First-principles data

Fe3Ni4Al (I4/mmm) by PBEsol+DMFT at 600 K with a fixed double counting → share of the density of states projected onto magnetic ions at the poorer gap edge in dynamical mean-field theory (0 if there is no gap or a wide band sets it) 0.00 %, average long-lived magnetic moment of the Fe atoms from DMFT 2.27 Bohr magnetons
HfZrO4 (P-4m2), +1.2% biaxial strain in the (001) plane by PET-OMat-S (machine-learned potential) → energy relative to the unstrained structure 5.549 meV atom⁻¹, mean in-plane normal stress in the tension-positive convention 6.370 GPa
EuCuSeF (P4/nmm) by r2SCAN meta-GGA → Cu NQCC (absolute value) 0.561 MHz, highest pure quadrupole resonance frequency of copper 0.281 MHz, EFG Vzz (Se) 1.23 ×10²¹ V/m², asymmetry parameter η of the Se EFG tensor 0.00, EFG Vzz (F) 1.02 ×10²¹ V/m², asymmetry parameter η of the F EFG tensor 0.00
NiBiTe (P3m1) by r2SCAN+rVV10 → volume 24 Å³ per atom
Sc2SiGeS6 (R3), with the lattice vectors of Sc2SiGeSe6 by HSE06+D3(BJ) → lowest zone-center optical phonon frequency (negative if imaginary) 103.2 1/cm
Hg(IO3)2 (P2_1), conduction electrons by HSE06 + spin-orbit coupling → largest ratio of power factor to scattering time at 300 K 6.9 ×10¹⁰ W/(m K² s), largest ratio of power factor to scattering time at 600 K 15 ×10¹⁰ W/(m K² s), largest ratio of power factor to scattering time at 900 K 20 ×10¹⁰ W/(m K² s)
Al4AsP3 (P6_3mc) by r2SCAN+rVV10 → G 48 GPa, E-modulus 122 GPa
MnAsS4 (C2/m) by r2SCAN+rVV10 → average on-site force constant of Mn 218 N/m, average on-site force constant of As 155 N/m, average on-site force constant of S 126 N/m
SrTe2F10 (C2/c), F vacancy defect (Vac_F), Wyckoff site 8f, x = 0.06, y = 0.25, z = 0.55, optimal growth conditions for forming this defect by r2SCAN+rVV10 with HSE06 band edges (remark: further charges may be stable) → ΔHf (EF = E_VBM + Eg/2) 0.92 eV
La2RhAu3Ga4 (P-4m2) by r2SCAN meta-GGA → formation energy per atom -0.8 eV per atom
Sr2Ni3Sn5 (Ibam) by r2SCAN meta-GGA → volume 22 Å³ per atom
NbSiO4 (P1) by r2SCAN meta-GGA → crystal density 3.73 g/cc, energy relative to competing phases 61 meV atom⁻¹, cohesive energy Ec 6.59 eV per atom
orpiment (As2S3) (P21/c) by BEEF-vdW → formation energy per atom -0.2 eV per atom [observed: formation enthalpy = -85.8 kJ/mol (α, orpiment, 298.15 K)]
Ba8RuAg2 (C2/m) by r2SCAN+rVV10 → EFG Vzz (Ru) -1.70 ×10²¹ V/m², asymmetry parameter η of the Ru EFG tensor 0.09, Ru NQCC (absolute value) 19.0 MHz, highest pure quadrupole resonance frequency of ruthenium 5.68 MHz, EFG Vzz (Ag) 6.62 ×10²¹ V/m², asymmetry parameter η of the Ag EFG tensor 0.01
MgZn7S7Se (P3m1), Br substituting for S (site 6 of 7), 1 in 21 by r2SCAN meta-GGA → a 3.886 Å, c-axis length 25.43 Å, average nearest-neighbor distance at the 4-coordinate dopant site 2.668 Å, lattice volume change on a per-atom basis 2.275 %
NiPdNpO6 (P-31c) by r2SCAN+U → abs(m_spin) on Ni (SOC) 1.69 Bohr magnetons, abs(m_spin) on Np (SOC) 0.99 Bohr magnetons, total spin magnetization with SOC 2.93 μB per formula unit
Ba2PdH4 (Pnma) by r2SCAN meta-GGA → r.m.s. amplitude of vibration of hydrogen parallel to the a axis at 298 K 0.195 Å, H rms displacement from equilibrium along b, ⟨u_b²⟩^(1/2), at 298 K 0.186 Å, square root of the c-axis mean-square displacement (MSD) of H at 298 K 0.203 Å
C8H10Cl2O4Pb2 (P2_1/c) by r2SCAN+rVV10 → EFG Vzz (Pb) 11.1 ×10²¹ V/m², asymmetry parameter η of the Pb EFG tensor 0.45, EFG Vzz (Cl) -3.61 ×10²¹ V/m², asymmetry parameter η of the Cl EFG tensor 0.37, Cl NQCC (absolute value) 7.13 MHz, highest pure quadrupole resonance frequency of chlorine 3.65 MHz
Cs2PbBr3F (Immm) by HSE06 hybrid DFT → calculated Eg (direct) 3.26 eV, calculated E_gap with SO coupling 2.53 eV, calculated smallest direct gap including spin–orbit coupling (SOC) 2.53 eV
ZrGa2 (Cmmm), (110) surface, ending in Ga over Zr by r2SCAN meta-GGA → electron work function 4.3 eV
KAsS2 (R-3), P substituting for S (P_S) by the study of a defect (r2SCAN+rVV10, along one configuration coordinate) → acceptor emission bandwidth at RT 0.35 eV, HR factor of the defect 10.2
NbWSiC3 (P3m1), under biaxial strain of -1.6% in the (10-10) plane by r2SCAN+SOC → volume 12 Å³ per atom
Sr2IBrF2 (P4mm) by r2SCAN+rVV10 shifted to the HSE06 gap → direct absorption onset at α = 1 μm⁻¹ 5.84 eV, calculated absorption onset energy minus bandgap 0.11 eV, direct absorption onset at α = 10 μm⁻¹ 6.37 eV, direct optical absorption coefficient α at λ = 589 nm 0.00 per μm, limiting efficiency of a 0.5-micrometre-thick solar cell based on the direct absorption spectrum 0.0 %
Cs3NaZn2H8 (P-3m1) by r2SCAN meta-GGA → valence-band separation Ev1 − Ev2 0.19 eV
Mg2NiGe (P6_3/mmc) by r2SCAN meta-GGA → ratio of absorption cross-section to particle volume for a small sphere suspended in water at wavelengths of 400 to 700 nm 12 μm²/μm³, ratio of absorption cross-section to particle volume for a small sphere suspended in water at wavelengths of 700 to 1350 nm 5.4 μm²/μm³
C28H36N2O4S2 (P-1) by HSE06 hybrid DFT → calculated Eg (direct) 2.98 eV, calculated E_gap with SO coupling 2.81 eV
Sc2ZrZnC (P4/mmm) by r2SCAN meta-GGA → Fermi-level density of states 0.42 per eV per atom
Te2Se (R3m), sheet, 1 layer by MACE-MPA-0+D3(BJ) (machine-learned potential) → energy of cleavage 0.5 J/m^2
ThCo2Sn2 (0 0 1) (P4/nmm), Co termination above 2 Sn and, on the other side, Th termination above Sn by r2SCAN meta-GGA → mean surface excess energy per unit area 1.32 J/m^2, mean direction-averaged surface stress (tensile positive) -1.0 N/m
IrZn4Ga (C2/c) by r2SCAN meta-GGA → real part of the dielectric function at 633 nm 7.1, imaginary part of the dielectric function at 633 nm 29
K4La3NpTe8 (R-3m) by r2SCAN+rVV10 → net spin moment 0.2 μB/atom
BaSr3Ge2 (Pmc2_1) by r2SCAN meta-GGA → largest longitudinal piezoelectric stress constant 0.32 C/m², longitudinal piezoelectric d constant maximised over direction 8.5 pC/N, largest shear piezoelectric strain coefficient 13.2 pC/N, hydrostatic piezoelectric strain coefficient (magnitude) 2.3 pC/N, maximum longitudinal piezoelectric voltage coefficient g33* 31.2 mV m/N, max. thickness-mode k² 0.6 %